Computed values

r2SCAN with HSE06 band edges gives K incorporated on the Ba sublattice (K_{Ba}) in BaBiSbO₆ in P3̄1c (remark: further charges may be stable) a unpaired electrons (charge +1) of 0.00, a unpaired electrons (charge 0) of 1 and a unpaired electrons (charge -1) of 0.00.
r2SCAN with HSE06 band edges gives Ag vacancy in Ag2Al2SeS3 in C2 (remark: further charges may be stable) a unpaired electrons (charge 0) of 1 and a unpaired electrons (charge -1) of 0.00.
r2SCAN with HSE06 band edges predicts that a vacancy on the Ag sublattice (V_{Ag}) in AgSO₃F in P2₁ (2a site at (0.21, 0, 0.19)) (remark: further charges may be stable; Its formation energy is below zero at every Fermi level, so either the crystal takes up this defect in bulk, or a competing phase that would limit it isn't listed) has a unpaired electrons (charge 0) of 1 and a unpaired electrons (charge -1) of 0.00.
r2SCAN+rVV10 with HSE06 band edges gives interstitial Se in AgCu2TaSe4 in P-42m a unpaired electrons (charge +1) of 1, a unpaired electrons (charge 0) of 0.00 and a unpaired electrons (charge -1) of 1.
r2SCAN+rVV10 with HSE06 band edges predicts that C incorporated on the O sublattice (C_{O}) in O1-NiO₂ in P3̄m1 (remark: further charges may be stable) has a unpaired electrons (charge 0) of 0.00 and a unpaired electrons (charge -1) of 1.
r2SCAN with HSE06 band edges gives Zr incorporated on the Y sublattice (Zr_{Y}) in YAl₃N₄ in Cm (remark: further charges may be stable) a unpaired electrons (charge +1) of 0.00 and a unpaired electrons (charge 0) of 1.
r2SCAN+rVV10 with HSE06 band edges predicts that S vacancy in MoSeS in P-3m1 has a unpaired electrons (charge 0) of 0.00 and a unpaired electrons (charge -1) of 1.
r2SCAN with HSE06 band edges gives the O self-interstitial (Oᵢ) in BaSm₂PtO₅ in P4/mbm (remark: further charges may be stable) a unpaired electrons (charge 0) of 0.00, a unpaired electrons (charge -1) of 1 and a unpaired electrons (charge -2) of 0.00.
r2SCAN+rVV10 with HSE06 band edges gives vanadium incorporated on the Sn sublattice in Ag₂SnTeSe₂ in Cmc2₁ a unpaired electrons (charge 0) of 1 and a unpaired electrons (charge -1) of 2.
r2SCAN with HSE06 band edges gives a Ba-on-Sn antisite defect (Ba_{Sn}) in K2NiF4-type Ba₂SnO₄ a unpaired electrons (charge -1) of 1 and a unpaired electrons (charge -2) of 0.00.
r2SCAN with HSE06 band edges predicts that interstitial H in TlCd(NO2)3 in R3 has a unpaired electrons (charge +1) of 0.00, a unpaired electrons (charge 0) of 1 and a unpaired electrons (charge -1) of 0.00.
r2SCAN with HSE06 band edges gives a vacancy on the Si sublattice (V_{Si}) in BaSrMgSi₂O₇ in P2₁ (2a site at (0.44, 0.47, 0.6)) a unpaired electrons (charge -4) of 0.00.
r2SCAN with HSE06 band edges predicts that Zr on La's site in LaGaOS2 in Pbcm has a unpaired electrons (charge +1) of 0.00, a unpaired electrons (charge 0) of 1 and a unpaired electrons (charge -1) of 2.
r2SCAN with HSE06 band edges predicts that a vacancy on the O sublattice (V_{O}) in ordered Ba₀.₅Ca₀.₅O in Pnma (Wyckoff position 4c at (0.16, 0.25, 0.75)) (remark: further charges may be stable) has a unpaired electrons (charge +2) of 0.00, a unpaired electrons (charge +1) of 1 and a unpaired electrons (charge 0) of 0.00.
r2SCAN with HSE06 band edges predicts that Mg on Al's site in Y4Al2O9 in P21/c (site 4e at 0.35 0.68 0.89) has a unpaired electrons (charge +1) of 0.00, a unpaired electrons (charge 0) of 1 and a unpaired electrons (charge -1) of 0.00.
r2SCAN with HSE06 band edges gives N incorporated on the O sublattice (N_{O}) in novgorodovaite (Ca₂(C₂O₄)Cl₂·2H₂O) (on the 8j site with fractional coordinates 0.11, 0.32, 0.99) a unpaired electrons (charge +1) of 0.00, a unpaired electrons (charge 0) of 1 and a unpaired electrons (charge -1) of 0.00.
r2SCAN with HSE06 band edges predicts that Zn vacancy in MgZn3O4 in Cm (site 2a at 0.5 0 0.49) (remark: further charges may be stable) has a unpaired electrons (charge +2) of 2, a unpaired electrons (charge -1) of 1 and a unpaired electrons (charge -2) of 0.00.
r2SCAN with HSE06 band edges gives C on N's site in Mg8B5N10I in Imma (site 16j at 0.14 0.12 0.1) a unpaired electrons (charge 0) of 1 and a unpaired electrons (charge -1) of 0.00.
r2SCAN with HSE06 band edges gives Li on Hg's site in HgCd2O3 in R-3m a unpaired electrons (charge 0) of 1 and a unpaired electrons (charge -1) of 0.00.
r2SCAN with HSE06 band edges gives the O self-interstitial (Oᵢ) in Lu₂WO₆ in P2₁2₁2₁ a unpaired electrons (charge +2) of 0.00, a unpaired electrons (charge +1) of 1, a unpaired electrons (charge 0) of 0.00 and a unpaired electrons (charge -2) of 0.00.
r2SCAN+rVV10 with HSE06 band edges predicts that Si incorporated on the As sublattice (Si_{As}) in BaGe₂As₂ in P4₂mc has a unpaired electrons (charge 0) of 1 and a unpaired electrons (charge -1) of 0.00.
r2SCAN with HSE06 band edges predicts that the Ga self-interstitial (Gaᵢ) in chalcopyrite AgGaSe₂ (remark: further charges may be stable) has a unpaired electrons (charge +3) of 0.00, a unpaired electrons (charge +2) of 1 and a unpaired electrons (charge +1) of 0.00.
r2SCAN with HSE06 band edges gives a vacancy on the Al sublattice (V_{Al}) in Cu₂InAlS₄ in I4̄2m a unpaired electrons (charge -1) of 2 and a unpaired electrons (charge -2) of 1.
r2SCAN with HSE06 band edges gives a Cu-on-Ge antisite defect (Cu_{Ge}) in stannite Cu₂HgGeS₄ (remark: further charges may be stable) a unpaired electrons (charge 0) of 1, a unpaired electrons (charge -1) of 0.00 and a unpaired electrons (charge -2) of 1.